* tetragonal Ru4 Sc1 V3 [P4/mmm]: r2SCAN unit cell volume 111.6 Å³, number of formula units Z 1
* monoclinic C3 La2 Mo2 [C2/m]: PBEsol unit cell volume 235.4 Å³, number of atoms in the cell 14, volume per atom 16.81 Å³
* trigonal Cd5 Hg3 S8 [P3m1]: Stillinger-Weber (force field) unit cell volume 399.2 Å³, number of formula units Z 1
* Al [Fm-3m]: PBEsol unit cell volume 64.90 Å³, number of atoms in the cell 4
* tetragonal Ba1 N1 Nb1 O2 [P4mm]: PBEsol unit cell volume 70.74 Å³, number of atoms in the cell 5
* hexagonal niobium monosulfide (NbS) [P-6m2]: r2SCAN+D3(BJ) unit cell volume 30.77 Å³, number of atoms in the cell 2
* tetragonal O4 Si1 Sn1 [I-4]: r2SCAN unit cell volume 213.6 Å³, number of formula units Z 2, volume per atom 17.80 Å³
* cubic Nb1 O8 Sr6 [Fm-3m]: r2SCAN unit cell volume 1030 Å³, number of atoms in the cell 60